First-principles data

* TiZrN2 [C2/m]: DFT-r2SCAN volume of the unit cell 260.4 Å³, number of formula units Z 6
* antifluorite dimagnesium stannide: TPSS volume of the unit cell (Z = 4) 311.8 Å³, volume per atom 25.98 Å³
* CsTlF2 [C2/m]: DFT-PBEsol volume of the unit cell (Z = 4) 386.1 Å³
* Ca5B3N6 [Im-3m]: r²SCAN+rVV10 volume of the unit cell 392.6 Å³, number of formula units Z 2
* UCo3B2 [P6/mmm]: DFT-r2SCAN volume of the unit cell 63.90 Å³, number of formula units Z 1, volume per atom 10.65 Å³
* CoW [Pm-3m]: DFT-PBEsol (remark: not the ground state) volume of the unit cell 26.26 Å³, number of atoms in the cell 2
* PdPtCdBi [Cmcm]: DFT-r2SCAN volume of the unit cell 310.7 Å³, number of atoms in the cell 16
* orthorhombic chromium monoboride: DFT-PBEsol volume of the unit cell (8 atoms) 65.04 Å³
* dinickel orthosilicate spinel: DFT-r2SCAN volume of the unit cell 520.0 Å³, number of formula units Z 8
* arsenious sulfide [Pnma]: rev-vdW-DF2 volume of the unit cell 428.6 Å³, number of formula units Z 4
* BAl3P2As2 [Cmm2]: MS1 volume of the unit cell (Z = 2) 310.0 Å³
* Li3Sc2TiS6 [C2/m]: DFT-r2SCAN volume of the unit cell 419.8 Å³, number of atoms in the cell 24